When Zr3TiO8 (P-43m, No. 215) (pressurized to 7.5 GPa) is calculated with rigid-ion Morse (force field), the volume is 10.8 Å³ per atom. When Cs2Ge3Cl8 (C2/m, No. 12) is calculated with r²SCAN+rVV10 shifted to the HSE06 gap, the refractive index at long wavelengths is 1.93, the electronic permittivity is 3.73, the refractive index at 589 nm is 2.00, the birefringence at long wavelengths is 0.057, the birefringence at 589 nm is 0.064 and the Abbe number is 19. We ran r²SCAN+rVV10 on InAlBi2 (Pccm, No. 49) and found that its density is 7.70 g/cm³, its energy above competing phases is 69 meV/atom, its cohesive energy is 2.82 eV/atom and its states at Fermi level is 0.21 per eV per atom. We ran r²SCAN+rVV10 on the (001) Cu2HgSnTe2S2 surface (C2, No. 5) (outermost layer half a layer of Te, subsurface Hg and, on the other side, outermost layer half a layer of Te, subsurface Cu) and found that its mean surface energy is 0.50 J/m² and its mean tensile surface stress averaged over directions is 0.9 N/m. When VOTe (Pmmn) is calculated with DFT (r2SCAN), the mean spins with what they induce (V) is 1.53 μB. When TiWS2Se2 (Cm, No. 8) is calculated with GFN1-xTB (tight binding) (remark: doubtful: it relaxed to a cell whose proportions differ from the given one's by over 8%), the lowest optical phonon at the zone centre (negative if imaginary) is 95.01 cm⁻¹. We ran DFT (r2SCAN) on Fe2Pd8Zn (C2/m, No. 12) and found that its mean Bader charge (Fe) is 0.81 e, its mean Bader charge (Pd) is -0.27 e and its mean Bader charge (Zn) is 0.54 e. When CaGa2Sb2 (P63/mmc, No. 194) is calculated with r²SCAN+rVV10, the field gradient Vzz (Ca) is 0.50 ×10²¹ V/m², the field gradient's asymmetry (Ca) is 0.00, the quadrupole coupling size (Ca) is 0.491 MHz, the highest NQR line (Ca) is 0.105 MHz, the field gradient Vzz (Ga) is -5.27 ×10²¹ V/m² and the field gradient's asymmetry (Ga) is 0.00. We ran an optimally tuned hybrid (PBE-based) on KCu2TaS4 (Ama2, No. 40) and found that its tuned share of exact exchange at short range is 29.2 % and its spread of the Wannier function that it's tuned on is 2.19 Å². We ran DFT (r2SCAN) on Hf2TlC MAX phase (face: (0 0 1), rich: Tl) and found that its surface energy of the lowest termination of (001) at the Tl-rich limit is 1.06 J/m² and its work function of the lowest termination of (001) at the Tl-rich limit is 4.33 eV. We ran hybrid DFT (HSE06) on MnRh2Ga (Fm-3m) (-1.5% uniaxial strain along [001]) and found that its theoretical band gap is 0.00 eV. We ran r²SCAN with HSE06 band edges on substitutional Y on the Ca site (Y_Ca) in Ca4NiO6 (R-3c, No. 167) (atomic position 18e: 0.37, 0, 0.25) (remark: further charges may be stable) and found that its emission width at 300 K (hole capture at charge 0) is 0.53 eV.